Simulation summary

Y<sub>2</sub>Lu<sub>2</sub>O<sub>3</sub>S<sub>3</sub> (Pm)
functional: DFT (PBEsol)
unit cell volume (10 atoms): 178.4 Å³
volume per atom: 17.84 Å³

ScSb (P6<sub>3</sub>/mmc)
functional: hybrid DFT (HSE06)
unit cell volume (Z = 2): 103.3 Å³
volume per atom: 25.82 Å³

Li<sub>7</sub>PS<sub>2</sub> (P3m1)
functional: DFT (PBE)
unit cell volume: 149.4 Å³
number of atoms in the cell: 10

HfV<sub>8</sub>Mo<sub>3</sub> (P3m1)
functional: DFT (r2SCAN)
volume of the unit cell (12 atoms): 175.7 Å³

Ta<sub>3</sub>NbCo<sub>4</sub>P<sub>4</sub> (Pm)
functional: SevenNet-l3i5 (machine-learned potential)
volume of the conventional unit cell: 153.6 Å³
number of formula units Z: 1
volume per atom: 12.80 Å³

Ta<sub>12</sub>C<sub>7</sub>N (R3)
functional: DFT (r2SCAN)
unit cell volume (hexagonal axes, Z = 3): 762.6 Å³

Ti<sub>4</sub>MoN<sub>5</sub> (I4/mmm)
functional: DFT (r2SCAN)
unit cell volume: 192.2 Å³
number of formula units Z: 2

Ca2CdSnCl8 (P4mm)
functional: SevenNet-0+D3(BJ) (machine-learned potential)
unit cell volume: 321.8 Å³
number of atoms in the cell: 12
volume per atom: 26.82 Å³